{"formula": "Heusler NbRu₂Al", "case": "+1% uniaxial strain along [111]", "xc": "GGA-PBEsol", "frequency of the lowest Γ-point optical mode (negative values denote imaginary frequencies) [1/cm]": 196.8}
{"formula": "HfRh₆Sb", "sg": "P4/mmm", "xc": "r²SCAN", "plasma frequency ωp [eV]": 4.38, "root-mean-square Fermi velocity [×10⁵ m/s]": 4.43, "electrical resistivity times electron MFP [×10⁻¹⁶ Ω m²]": 12.1, "ωp,min [eV]": 4.17, "highest plasma frequency ωp in any direction [eV]": 4.77, "ρλ product along the best axis [×10⁻¹⁶ Ω m²]": 10.3}
{"formula": "Pb3BiV3O12", "sg": "Cc", "xc": "r²SCAN", "E_form [eV per atom]": -2.10}
{"formula": "ScMgPdAg", "sg": "F4̄3m", "xc": "r²SCAN", "⟨q_Bader⟩(Sc) [e]": 1.60, "⟨q_Bader⟩(Mg) [e]": 1.55, "⟨q_Bader⟩(Pd) [e]": -1.80, "⟨q_Bader⟩(Ag) [e]": -1.35}
{"formula": "Zr₃SnN", "sg": "Cmcm", "xc": "r²SCAN", "single-crystal elastic constant C44 [GPa]": 73.6, "single-crystal elastic constant C55 [GPa]": 99.0, "single-crystal elastic constant C66 [GPa]": 111}
{"formula": "lithium yttrium borohydride (LiY(BH₄)₄)", "sg": "P4̄2m", "xc": "r2SCAN+rVV10", "energy of exfoliation [meV/Å^2]": 7.7, "E_exfol/atom [meV/atom]": 13, "exfoliation energy for a more favorable stacking order [meV/Å^2]": 8.1, "IE (monolayer) [eV]": 8.41}
{"formula": "LiCo₂Si", "sg": "Fm3̄m", "xc": "r²SCAN", "elastic shear modulus [GPa]": 136, "modulus of elasticity in tension [GPa]": 330}
{"formula": "thallium(III) fluoride (TlF₃)", "sg": "Pnma", "xc": "r²SCAN", "calculated direct gap Eg^dir [eV]": 2.03, "calculated band gap including spin-orbit coupling [eV]": 2.00}
{"formula": "Li₄Pt₂AlGe", "sg": "P4̄m2", "xc": "r²SCAN", "CIE L*": 90, "CIELAB a*": 0.00, "b* value": 17, "C* (CIELAB color)": 17}
{"formula": "BaAuTeF", "sg": "P4/nmm", "xc": "r2SCAN+rVV10", "density [g/cm^3]": 8.37}
{"formula": "Ca₃AuIn₃Si₂", "sg": "P6̄2m", "xc": "r²SCAN", "worst-axis resistivity scaling figure of merit ρ0 × λ [×10⁻¹⁶ Ω m²]": 46.5}
{"formula": "IGZO (InGaZnO₄)", "sg": "P2/m", "case": "vacancy–H complex (V_Zn–Hᵢ), an ordered alloy", "xc": "r²SCAN", "metastable E(0/1-) - E_VBM [eV]": 0.15}
{"formula": "MgCu2In2S5", "sg": "Cc", "xc": "PET-OMat-S (machine-learned potential)", "transverse elastic wave velocity in the polycrystal [km s⁻¹]": 2.405, "θD from elastic constants [K]": 286.6}
{"formula": "SnHfSiGeO₇", "sg": "P1", "xc": "HSE", "cell length a [Å]": 4.755, "unit cell dimension b [Å]": 5.617, "c lattice constant [Å]": 5.661, "density [g/cm^3]": 5.824, "nearest-neighbor distance averaged over all atoms [Å]": 1.764}
{"formula": "Zn₅Ga₆Al", "sg": "C2/m", "xc": "r²SCAN", "⟨q_Bader⟩(Zn) [e]": 0.05, "⟨q_Bader⟩(Ga) [e]": -0.20, "⟨q_Bader⟩(Al) [e]": 0.96}
{"formula": "tellurium (Te)", "sg": "Pm3̄m", "xc": "HSE", "calculated energy band gap [eV]": 0.00, "expt.": "Te (P3121): band gap = 0.33 eV (298 K)"}